Calculated properties

Crystal & Symmetry & Theory & Result \\
\hline
Sr₂SeCl₂ & P-3m1 & r2SCAN+rVV10 & unit-cell volume 145.2 Å³; number of atoms in the cell 5 \\
AlGa₅N₆ & R3 & DFT-LDA & unit cell volume (hexagonal axes) 394.0 Å³; number of atoms in the cell 36 \\
CuGaW2O8 & P2 & GGA-PBE & cell volume (Z = 1) 133.5 Å³ \\
Ca₂In₄Si₃Ge & Cm & PET-MAD-S 1.6 (machine-learned potential) & conventional cell volume 494.6 Å³; number of formula units Z 2 \\